LDA predicts that cubic Hf2SrBaO6 (Fm-3m) has a ΔH_f of -3.80 eV per atom. r2SCAN+rVV10 predicts that trigonal Au2EuSrSb2 (P-3m1) has an average QTAIM atomic volume of Sr of 19.7 Å³, an average QTAIM atomic volume of Eu of 20.6 Å³, an average QTAIM atomic volume of Au of 28.7 Å³ and an average QTAIM atomic volume of Sb of 32.1 Å³. r2SCAN predicts that tetragonal Al4Ni15Sb (P4/mmm) (remark: metallic, and in good metals electrons carry most of the heat) has a B/G ratio of 1.99, a longitudinal sound velocity of 6.38 km s⁻¹, a transverse sound velocity of 3.50 km s⁻¹, an average sound velocity of 3.90 km s⁻¹, a T_D of 518 K and a minimum lattice contribution to the thermal conductivity of 1.5 W m⁻¹ K⁻¹. r2SCAN + spin-orbit coupling gives Sc2MnRu5B2 (P4/mbm) a spin magnetisation of 0.18 T.